At the r2SCAN+rVV10 level, MgSr2SbAs (Cmc2_1) shows a conduction-band effective mass along a of 0.16 m0, a conduction-band effective mass along c of 0.77 m0 and an electron effective mass along b of 1.2 m0.
According to r2SCAN+U, CsMn(CO3)2 (P-1) has a m_e* (2° from [100]) of 5.7 m0 and an electron mass 25° off the [01−1] direction of 36 m0.
According to r2SCAN+U, CdMnV2O7 (C2) has an electron mass 2° off the [10−1] direction of 2.0 m0, an electron mass 21° off the [101] direction of 3.6 m0 and an electron effective mass along b of 7.1 m0.
According to DFT (r2SCAN), OsInO4 (P2_1/c) has a m_e* along [101] of 0.90 m0, a m_e* along [10−1] of 1.9 m0 and an electron effective mass along b of 2.4 m0.
At the DFT (r2SCAN) level, Zn3GeTe2F6 (C2) shows an electron effective mass at 4° from c* of 0.15 m0, an electron effective mass along b of 0.27 m0 and a m_e* (4° from [100]) of 0.33 m0.
At the r2SCAN+U level, Mo2Nd2O7 (I4_1/a) shows an effective mass of conduction electrons within the a–b plane of 1.5 m0 and a conduction-band effective mass along c of 2.4 m0.
According to DFT (r2SCAN), Al2GeS4 (Cccm) has an electron effective mass along b of 0.37 m0, a conduction-band effective mass along a of 1.5 m0 and a conduction-band effective mass along c of 1.9 m0.
At the DFT (r2SCAN) level, DyAsTe (Pnma) shows an electron effective mass along b of 0.19 m0, a conduction-band effective mass along c of 0.19 m0 and a conduction-band effective mass along a of 0.23 m0.
According to r2SCAN+rVV10, CdAgKSe2 (Cmme) has an electron effective mass along b of 0.18 m0, a conduction-band effective mass along a of 0.35 m0 and a conduction-band effective mass along c of 0.43 m0.
According to DFT (r2SCAN), yttrium fluorosulfide (P6_3/mmc) has an effective mass of conduction electrons within the a–b plane of 0.65 m0 and a conduction-band effective mass along c of 0.98 m0.
At the DFT (r2SCAN) level, TaMn2Na3S6 (C2/m) shows a conduction-band effective mass along a of 0.72 m0, an electron effective mass along b of 0.84 m0 and an electron effective mass perpendicular to the ab plane of 4.1 m0.
According to r2SCAN+rVV10, ZnC2O4·2H2O (C2/c) has an electron effective mass along b of 2.0 m0, an electron mass 11° off the [101] direction of 2.7 m0 and a m_e* along [10−1] of 3.9 m0.
According to DFT (r2SCAN), TcCdAc2O6 (C2/m) has an electron mass 26° off the [101] direction of 2.1 m0, an electron effective mass along b of 3.2 m0 and an electron mass 9° off the [10−1] direction of 3.5 m0.
According to r2SCAN+rVV10, NaAlTe2 (I4/mcm) has an effective mass of conduction electrons within the a–b plane of 0.35 m0 and a conduction-band effective mass along c of 0.27 m0.
At the r2SCAN+rVV10 level, ScAcK2Te4 (P2/m) shows an electron effective mass along b of 0.48 m0, an electron effective mass perpendicular to the bc plane of 0.85 m0 and a conduction-band effective mass along c of 1.6 m0.
According to r2SCAN+rVV10, Ba4SeCl6 (Imm2) has a conduction-band effective mass along a of 0.81 m0, a conduction-band effective mass along c of 1.0 m0 and an electron effective mass along b of 1.2 m0.
At the DFT (r2SCAN) level, beta-strontium cyanamide shows an effective mass of conduction electrons within the a–b plane of 0.53 m0 and a conduction-band effective mass along c of 0.76 m0.
At the r2SCAN+rVV10 level, CaLi2GeBr6 (C2/c) shows an electron mass 2° off the [10−1] direction of 0.52 m0, an electron effective mass along b of 6.1 m0 and an electron effective mass at 25° from c* of 9.0 m0.
At the r2SCAN+rVV10 level, C10H14N4O4S (Fdd2) shows a conduction-band effective mass along a of 5.3 m0, a conduction-band effective mass along c of 6.8 m0 and an electron effective mass along b of 35 m0.
At the DFT (r2SCAN) level, SnTiF6 (C2/c) shows a m_e* (12° from [100]) of 15 m0, an electron effective mass at 12° from c* of 34 m0 and an electron effective mass along b of 47 m0.
At the DFT (r2SCAN) level, PuTb3Na4S8 (R-3m) shows an effective mass of conduction electrons within the a–b plane of 7.1 m0.
At the r2SCAN+rVV10 level, TlCsBr3 (R-3) shows an effective mass of conduction electrons within the a–b plane of 0.26 m0 and a conduction-band effective mass along c of 0.42 m0.
According to r2SCAN+rVV10, Na5BiSe4 (Immm) has a conduction-band effective mass along a of 0.15 m0, an electron effective mass along b of 0.44 m0 and a conduction-band effective mass along c of 14 m0.
At the r2SCAN+U+rVV10 level, CrTlK2I6 (R-3) shows an effective mass of conduction electrons within the a–b plane of 2.4 m0 and a conduction-band effective mass along c of 27 m0.
According to r2SCAN+rVV10, Mo3Se2S4 (P3m1) has an effective mass of conduction electrons within the a–b plane of 0.44 m0.
At the DFT (r2SCAN) level, Zr3Dy4O12 (P-1) shows an electron mass 12° off the [011] direction of 1.2 m0, an electron mass 17° off the [01−1] direction of 1.4 m0 and a m_e* (16° from [100]) of 6.2 m0.
At the DFT (r2SCAN) level, GaCu2Ac3O9 (P-3m1) shows an effective mass of conduction electrons within the a–b plane of 0.52 m0 and a conduction-band effective mass along c of 0.60 m0.
At the DFT (r2SCAN) level, Na3Mn2SbS6 (C2/m) shows an effective electron mass at 7° to the a* axis of 0.85 m0, an electron effective mass along b of 1.6 m0 and an electron effective mass at 7° from the c axis of 2.3 m0.
At the r2SCAN+rVV10 level, DyNd3S6 (R-3) shows an effective mass of conduction electrons within the a–b plane of 2.4 m0 and a conduction-band effective mass along c of 1.1 m0.
According to DFT (r2SCAN), RaBAsO5 (P3_121) has an effective mass of conduction electrons within the a–b plane of 0.45 m0 and a conduction-band effective mass along c of 0.54 m0.